{"compound": "LaO5Ti2", "space_group": "Pmmn", "method": "r2SCAN+U", "energy by which the best altermagnetic configuration is favored over the best non-altermagnetic one [meV per magnetic atom]": -35}